Calculated properties

* orthorhombic Cu3MoN4 (Pmn2_1): PBEsol+DMFT largest long-lived d-shell local moment in the paramagnetic state 0.029 Bohr magnetons, maximum short-time (τ = 0) d-shell moment 0.534 Bohr magnetons, quasiparticle mass enhancement 1.018
* tetragonal AlSr5Zn4 (P4/mmm): r2SCAN E_form -0.15 eV per atom
* tetragonal Fe4PdPt5 (P4/mmm): r2SCAN C11 381 GPa, C12 101 GPa, C13 172 GPa, C33 308 GPa, C44 96.7 GPa, C66 44.8 GPa
* 2H-tungsten(IV) sulfide (P6_3/mmc), Ga_W, in the growth limit that most favours this defect: r2SCAN+rVV10 with HSE06 band edges (remark: further charges may be stable) charge-state +1 formation energy (E_F at the VB maximum) 4.24 eV, charge-state 0 formation energy (E_F at the VB maximum) 3.92 eV, charge-state -1 formation energy (E_F at the VB maximum) 4.42 eV
* tetragonal zirconium(IV) oxide, geometry optimized with r2SCAN: G₀W₀@r2SCAN calculated band gap 6.06 eV; vs measured: band gap = 5.8 eV (tetragonal)
* orthorhombic Ag2MnZn4 (Cmmm): r2SCAN d_NN(Zn–Zn) 2.66 Å, Mn–Zn nearest-neighbor distance 2.70 Å, Ag–Zn nearest-neighbor distance 2.77 Å
* monoclinic Cs3PuO4(OH)2·3H2O (C2/c): r2SCAN energy above hull (E_hull) 0.0 meV atom⁻¹, atomisation energy per atom 3.97 eV per atom, ρ_calc 4.58 g/cm3, formation energy with SOC -1.629 eV per atom
* tetragonal AsAuTe2 (P4/mmm): r2SCAN+rVV10 volume per atom 24.2 A^3/atom
* tetragonal N2NiSr2 (I4/mmm): r2SCAN average atomic basin volume of strontium from Bader analysis 18.1 Å3, average atomic basin volume of nickel from Bader analysis 19.0 Å3, average atomic basin volume of nitrogen from Bader analysis 17.8 Å3
* K3PtHS2O6Cl2 (Cmc21): r2SCAN electron effective mass along the a axis 0.83 m0, electron effective mass m_e* along the c direction 1.9 m0, m_e* along b 2.3 m0
* tetragonal Cu3S4Zr (I-42m): PET-MAD-S 1.6 (machine-learned potential) B_0 82 GPa
* Pt2SnSiS2 (P21): PET-MAD-S 1.6 (machine-learned potential) polycrystalline shear wave velocity 2.850 km/s, Debye temperature (elastic) 359.8 K